Calculated properties

PBEsol + SOC predicts that LaPdAu₄ (space group P6̄m2) has a Fermi-surface rms of the electron group velocity of 0.53 ×10⁶ m/s, an ω_log of 6.8 meV, an Allen–Dynes root-mean-square phonon frequency ω2 of 8.9 meV, an Eliashberg function moment 2∫ω α²F(ω) dω of 31 meV², a phonon energy ħω where cumulative λ(ω) reaches λ/2 of 6.4 meV and a high-energy cut-off of the phonon spectrum of 27 meV.